{"formula": "hexagonal Ge2Sb2Te5", "sg": "P-3m1", "xc": "r2SCAN + SOC", "remark": "The undoped crystal's own electrons and holes change the coefficient by 10 μV/K or more up to 10¹⁹ per cm³ at 300 K, up to 10²⁰ at 600 K and up to 10²⁰ at 900 K, and the second set's often at heavier doping and lower temperature too. Those values, of which some even have their sign reversed, hang on the gap, and on giving electrons and holes the same relaxation time. r2SCAN usually makes a gap too narrow. HSE06 gives these bands a gap of 0.09 eV", "undoped Seebeck coefficient with scattering by density of states (300 K) [μV/K]": 116, "undoped Seebeck coefficient with scattering by density of states (600 K) [μV/K]": 67, "undoped Seebeck coefficient with scattering by density of states (900 K) [μV/K]": 54}
{"formula": "Li2MgSi", "sg": "P-43m, #215", "xc": "HSE06 + SOC", "undoped Seebeck coefficient with scattering by density of states (300 K) [μV/K]": -127, "undoped Seebeck coefficient with scattering by density of states (600 K) [μV/K]": -115, "undoped Seebeck coefficient with scattering by density of states (900 K) [μV/K]": -82}